{"formula": "monoclinic TaLiF6", "sg": "No. 12", "xc": "r2SCAN+D3(BJ)", "lowest optical phonon at the zone centre (negative if imaginary) [cm⁻¹]": -36.15, "mean electronic relative permittivity": 2.096, "long-wavelength refractive index (mean over directions)": 1.448}
{"formula": "monoclinic KCsGeF6", "sg": "No. 5", "xc": "DD-r2SCANH", "computed band gap [eV]": 12.42}
{"formula": "Rb2LaBiTe4", "sg": "P2/m", "xc": "r2SCAN+rVV10", "nearest neighbours (Bi–Te) [Å]": 3.18, "nearest neighbours (La–Te) [Å]": 3.23, "nearest neighbours (Rb–Te) [Å]": 3.62}
{"formula": "rock-salt BaS", "sg": "Fm-3m", "case": "interstitial S", "xc": "r2SCAN+rVV10 with HSE06 band edges", "remark": "further charges may be stable", "transition level above valence band (+2/0) [eV]": 0.51, "transition level below conduction band (+2/0) [eV]": 2.61, "transition level above valence band (0/-2) [eV]": 2.79, "transition level below conduction band (0/-2) [eV]": 0.33}
{"formula": "monoclinic C20H18FeO", "sg": "No. 4", "xc": "r2SCAN+rVV10", "mean Bader charge (Fe) [e]": 0.84, "mean Bader charge (C) [e]": -0.05, "mean Bader charge (O) [e]": -1.07}
{"formula": "K2Pb(SO4)2", "sg": "R-3m", "case": "V on Pb's site, in the growth that favours it most", "xc": "r2SCAN with HSE06 band edges", "remark": "further charges may be stable", "formation energy with Fermi level at valence band top (charge +3) [eV]": -2.91, "formation energy with Fermi level at valence band top (charge +2) [eV]": -2.47, "formation energy with Fermi level at valence band top (charge +1) [eV]": -1.23, "formation energy with Fermi level at valence band top (charge 0) [eV]": 1.47}
{"formula": "TaW4Mo", "sg": "P21/m", "case": "Sc substituting for Ta, 1 in 4", "xc": "r2SCAN-L", "density of states within about 0.4 eV of the Fermi level [states/eV per atom]": 0.463}
{"formula": "Cs2Zn3S4", "sg": "Ibam", "xc": "r2SCAN+rVV10 shifted to the HSE06 gap", "onset of direct absorption at 1 per μm [eV]": 4.13, "computed onset above band gap [eV]": 0.04, "onset of direct absorption at 10 per μm [eV]": 4.96, "direct absorption at 589 nm [per μm]": 0.00, "efficiency of an ideal solar cell 0.5 μm thick by direct absorption [%]": 0.0}
{"formula": "cubic Sn8MgCs6", "sg": "No. 205", "xc": "r2SCAN", "volume [Å³ per atom]": 52.3}
{"formula": "tetragonal Bi2OSe2", "sg": "No. 129", "xc": "r2SCAN+rVV10", "energy above hull [meV/atom]": 32, "cohesive energy [eV/atom]": 3.41, "density [g/cm³]": 8.24, "formation energy with spin-orbit coupling [eV/atom]": -0.612}
{"formula": "La(001)/fluorite-structured CeO2(111) interface", "xc": "r2SCAN+rVV10", "spacing [Å]": 1.21}
{"formula": "half-Heusler CoZrAs", "case": "biaxially strained by +1.2% in the (001) plane", "xc": "LDA", "computed smallest direct gap [eV]": 1.953}